Simulation summary

Compound, Space group, Case, Theory, Remark, Result
Sr2CdBr6, P-31m, at 1.5 GPa, PET-OMat-S+D3(BJ) (machine-learned potential), -, minimum optical phonon frequency ω_min at the Γ point (imaginary modes negative) -28.33 1/cm
C substituting for Si at the NiSi2(110)/Si(110) interface, -, sheet concentration of 1.59×10¹⁴ atoms/cm², r2SCAN meta-GGA, another sort of site lies lower; an idealized interface; this method failed its lab check, "energy difference ΔE for Si-site substitution in bulk-like Si, measured from the main interface site 0.28 eV; energy on the substitutional site in the fifth atomic layer of Si relative to the main interface site 0.26 eV; solute energy relative to the main interface site (Si site, third atomic layer on the Si side) 0.18 eV; site energy when replacing a host atom in the second silicon atomic layer, with the main interface site taken as zero 0.00 eV; energy with respect to the main interfacial site when replacing Si in the first atomic layer of silicon 0.45 eV; E_rel of the interface interstitial vs. the main interface site 0.03 eV"
SnCu2S3, #36, "(100) face, 11.4 Å thick layer", MACE-MPA-0+D3(BJ) (machine-learned potential), -, surface energy γ 0.59 J m⁻²
ilmenite-type MgGeO3, -, "V_O center, growth conditions giving the lowest defect formation energy", r²SCAN with HSE06 band edges, -, formation energy E_f of the defect with charge +2 for a Fermi level at the top of the valence band -3.77 eV; formation energy E_f of the defect with charge +1 for a Fermi level at the top of the valence band -0.64 eV; formation energy E_f of the defect with charge 0 for a Fermi level at the top of the valence band 2.65 eV; formation energy E_f of the defect with charge -1 for a Fermi level at the top of the valence band 8.36 eV; formation energy E_f of the defect with charge -2 for a Fermi level at the top of the valence band 14.30 eV